DFT results

TiMoSSe3 [P3m1] was studied in SCAN (remark: doubtful: it includes the strain energy of another functional's geometry), where its energy of formation equals -1.0 eV per atom.
Within rVV10, MoFeS4Cl [P4/nmm] is found to have an energy of formation of -0.4 eV per atom.